DFT results

CaBi [C2/m]
functional: r²SCAN+rVV10
Fermi-level DOS including spin-orbit effects: 0.21 per eV per atom

Ti2AuGa [P4/mmm]
functional: r²SCAN
Fermi-level DOS including spin-orbit effects: 0.50 per eV per atom